HfTi$_{2}$Si$_{2}$ [I4/mmm] by DFT-PBE -> volume of the unit cell 165.5 Å³, number of atoms in the cell 10
Sc2ZrGaC [P4/mmm] by PET-MAD-S 1.6 (machine-learned potential) -> conventional cell volume (Z = 1) 88.96 Å³
IrCuAl$_{2}$ [P6$_{3}$mc] by optB88-vdW -> unit-cell volume (8 atoms) 120.3 Å³
VCu$_{3}$ [Fm-3m] by DFT-r2SCAN -> conventional cell volume 190.4 Å³, number of atoms in the cell 16
TaPt$_{7}$Si$_{8}$ [Pm] by DFT-PBEsol -> conventional cell volume 240.7 Å³, number of atoms in the cell 16, volume per atom 15.05 Å³
Nb$_{3}$Se [Pm-3n] by MS-B86bl -> unit-cell volume 134.4 Å³, number of formula units Z 2
Pb3O4 [Pbam] by DFT-r2SCAN -> unit cell volume (Z = 2) 238.4 Å³, volume per atom 17.03 Å³
BaPd$_{4}$O$_{8}$ [R-3m] by DFT-r2SCAN -> unit-cell volume (hexagonal axes) 626.0 Å³, number of formula units Z 3
Li$_{2}$CdPbO$_{4}$ [I-42m] by DFT-r2SCAN (remark: doubtful: it relaxed to a cell whose proportions differ from the given one's by over 8%) -> unit cell volume (Z = 2) 201.4 Å³
Ta$_{3}$W$_{2}$Ti [Cmm2] by DFT-HSE06 -> volume of the conventional unit cell 205.1 Å³, number of formula units Z 2, volume per atom 17.09 Å³
3R-CuRhO$_{2}$ by r2SCAN+U -> volume of the unit cell (hexagonal axes, 12 atoms) 140.8 Å³, volume per atom 11.73 Å³
Mo$_{3}$S$_{4}$Br$_{4}$ [R3m] by r2SCAN+D4 -> cell volume (hexagonal axes, Z = 3) 762.6 Å³
W$_{2}$C [Pnnm] by DFT-PBEsol -> unit cell volume (Z = 2) 73.94 Å³, volume per atom 12.32 Å³
Mg$_{2}$TiZrO$_{6}$ [R3] by DFT-PBEsol -> volume of the unit cell (hexagonal axes, 30 atoms) 325.1 Å³
EuFe$_{5}$ [P6/mmm] by MACE-MPA-0 (machine-learned potential) -> unit cell volume 92.23 Å³, number of formula units Z 1, volume per atom 15.37 Å³
SnGeAs2 [C2/m] by r2SCAN+rVV10 -> volume of the conventional unit cell (48 atoms) 1229 Å³
NaRhSe$_{2}$ [R-3m] by rev-vdW-DF2 -> conventional cell volume (hexagonal axes, 12 atoms) 244.8 Å³
Au$_{2}$Ag$_{3}$ [I4/mmm] by EAM (force field) -> conventional cell volume (10 atoms) 168.2 Å³, volume per atom 16.82 Å³
ScCu$_{4}$Cd [F-43m] by DFT-r2SCAN -> conventional cell volume (24 atoms) 341.9 Å³
Ni$_{2}$TiSiO$_{6}$ [P-1] by r2SCAN+U -> cell volume 812.8 Å³, number of atoms in the cell 80, volume per atom 10.16 Å³
Al$_{2}$Ga$_{2}$N$_{2}$PSb [Amm2] by DFT-PBEsol -> unit cell volume (Z = 2) 264.1 Å³
GeSeS [P2$_{1}$/c] by r2SCAN+D4 -> unit cell volume 318.1 Å³, number of atoms in the cell 12
Ti2(CN2)N2 [Immm] by r2SCAN+rVV10 -> volume of the conventional unit cell (Z = 2) 172.3 Å³, volume per atom 12.31 Å³
Mn$_{2}$Fe$_{3}$Rh$_{2}$Ni$_{3}$ [P4/mmm] by DFT-PBEsol -> cell volume 114.0 Å³, number of formula units Z 1